triclinic ZnMoO4 by r2SCAN+D4 → cell volume V (Z = 6) 511.6 Å³
ordered W0.75Mo0.25O3 (I4mm) by PET-OMat-S (machine-learned potential) → cell volume V 458.2 Å³, number of atoms in the cell 32
GaInO3 (R-3) by PBE → cell volume V (hexagonal axes, 30 atoms) 347.2 Å³
Ta2MoCN2 (Amm2) by r2SCAN → cell volume V 136.6 Å³, number of atoms in the cell 12
Mg6ZnO7 (R-3m) by r2SCAN → cell volume V (hexagonal axes, Z = 3) 391.0 Å³
Ag2Bi (P6/mmm) by PBE → cell volume V (3 atoms) 68.26 Å³, volume per atom 22.75 Å³
MgBeH4 (Cmcm) by r2SCANh → cell volume V 212.6 Å³, number of atoms in the cell 24
HfTaN3 (Pnma) by r2SCAN → cell volume V 209.4 Å³, number of atoms in the cell 20